First-principles data

| Formula | Space group | System | Functional | Result |
|---|---|---|---|---|
| AgCuAl2S4 | I-42m | at 20 GPa | SOGGA | hole conductivity effective mass (directional harmonic mean) 0.517 m0 |
| NbCo2Pd | P4/mmm | - | r²SCAN | V_zz(Nb) 0.11 ×10²¹ V/m²; asymmetry parameter η of the Nb EFG tensor 0.00; Nb quadrupolar coupling constant C_Q (absolute value) 0.840 MHz; highest-frequency Nb NQR line 0.140 MHz; V_zz(Co) -0.62 ×10²¹ V/m²; asymmetry parameter η of the Co EFG tensor 0.44 |